DFT results

Calculations on AlF<sub>4</sub>K (I4<sub>1</sub>/a) with GGA-PBE yield a formation enthalpy of -3.33 eV per atom.
Calculations on rutile O<sub>2</sub>Rh with MACE-MPA-0 (machine-learned potential) yield a lowest Γ-point phonon frequency excluding acoustic modes (imaginary reported as negative) of 102.9 cm-1.